compound & symmetry & theory & remark & K$_2$CdThTe$_4$–K$_2$CdThS$_4$ mixing energy (P2/m endmembers as reference) [meV per atom] \\
\hline
K$_2$CdThTeS$_3$ & Pm & HSE06 hybrid DFT & doubtful: it includes the strain energy of another functional's geometry & -13.62 \\